| Formula | Space group | Method | Result |
|---|---|---|---|
| C32H26N2O4 | P-1, triclinic | r2SCAN+rVV10 | number of 2p electrons per carbon atom in filled states 2.7; carbon 2p band centre (filled states only, valence band top at zero) -5.34 eV; number of 1s electrons per hydrogen atom in filled states 0.7; hydrogen 1s band centre (filled states only, valence band top at zero) -5.46 eV; number of 2p electrons per oxygen atom in filled states 4.6; oxygen 2p band centre (filled states only, valence band top at zero) -3.65 eV |
| Fd-3m Mg2GeO4(110) on F-43m InP(110) | - | r2SCAN+rVV10 with HSE06 band edges | hole barrier from Mg2GeO4 into InP -2.65 eV; electron barrier from InP into Mg2GeO4 1.21 eV |